Computed values

With r2SCANh, we obtain for CuCd4O5 (I4/m) a unit cell volume (Z = 2) of 244.8 Å³.
Calculations on AsNbSe4 (Cmmm, no. 65) with PET-MAD-S 1.6 (machine-learned potential) yield a volume of the conventional unit cell (12 atoms) of 296.0 Å³.
With DFT (r2SCAN), we obtain for Ca2MnBiO6 (C2/m, no. 12) (remark: not the ground state) a cell volume V (20 atoms) of 247.6 Å³.
Calculations on Mg2CdHgTe4 (Cm) with DFT (PBEsol) yield a unit cell volume (16 atoms) of 542.8 Å³.
Calculations on Sb2O3 (P21/c, no. 14) with DFT (r2SCAN) yield a volume of the conventional unit cell of 365.2 Å³, a number of formula units Z of 4 and a volume per atom of 18.26 Å³.
Calculations on Ni2InAuSn2 (P-4m2, no. 115) with SevenNet-l3i5 (machine-learned potential) yield a volume of the conventional unit cell of 116.6 Å³, a number of formula units Z of 1 and a volume per atom of 19.43 Å³.
With DFT (r2SCAN), we obtain for V3IrRh2 (C2/m, no. 12) a volume of the unit cell (12 atoms) of 161.8 Å³.
With r2SCAN+U, we obtain for CsK2CrO4 (I-42m, no. 121) a unit-cell volume of 315.5 Å³, a number of formula units Z of 2 and a volume per atom of 19.72 Å³.
With r2SCAN+rVV10, we obtain for LaAsTe (Pnma) a unit cell volume (12 atoms) of 342.6 Å³.
With SevenNet-l3i5 (machine-learned potential), we obtain for HfNb3N4 (Pm-3m, no. 221) a conventional cell volume (Z = 1) of 89.50 Å³ and a volume per atom of 11.19 Å³.
With DFT (r2SCAN), we obtain for Rh4Pd (Immm, no. 71) a unit cell volume of 139.4 Å³ and a number of atoms in the cell of 10.
With DFT (r2SCAN), we obtain for WOF4 (I4, no. 79) a unit cell volume of 170.8 Å³, a number of formula units Z of 2 and a volume per atom of 14.23 Å³.